Task: estimate the DFT-r2SCAN result for CoMo3Zr2 (R-3m).
Answer: volume of the unit cell (hexagonal axes) 310.0 Å³ and number of formula units Z 3

Q: What does DFT-PBEsol give for Fe2La3Ge4 (C2/m)?
A: The volume of the unit cell is 370.1 Å³ and the number of atoms in the cell is 18.

Task: estimate the DFT-r2SCAN result for MoNbGe4 (C2/m).
Answer: volume of the unit cell (Z = 2) 187.7 Å³ and volume per atom 15.64 Å³

Task: estimate the DFT-r2SCAN result for Sn2SeSO10 (C2).
Answer: volume of the unit cell 385.8 Å³ and number of atoms in the cell 28

Q: What does DFT-r2SCAN give for Al3PdIr2Hf3 (P-62m)?
A: The volume of the unit cell (Z = 1) is 153.3 Å³ and the volume per atom is 17.03 Å³.

Q: What does DFT-r2SCAN give for Cu7Se4 (P-1)?
A: The volume of the unit cell is 203.9 Å³ and the number of formula units Z is 1.

Task: estimate the rev-vdW-DF2 result for TaSnSe2 (P63/mmc).
Answer: volume of the unit cell (Z = 2) 188.7 Å³

Task: estimate the DFT-r2SCAN result for AgAsS (Pnma).
Answer: volume of the unit cell (Z = 4) 280.5 Å³

Q: What does DFT-HSE06 give for CuRhAgSi (F-43m)?
A: The volume of the unit cell (16 atoms) is 216.8 Å³.

Q: What does r2SCAN+rVV10 give for InNaBr4 (P212121)?
A: The volume of the unit cell (24 atoms) is 751.9 Å³.

Q: What does DFT-r2SCAN give for GaTi2O (P63/mmc)?
A: The volume of the unit cell is 101.7 Å³, the number of formula units Z is 2 and the volume per atom is 12.71 Å³.

Task: estimate the PBE0 result for TaCl3 (C2/m).
Answer: volume of the unit cell (Z = 4) 433.0 Å³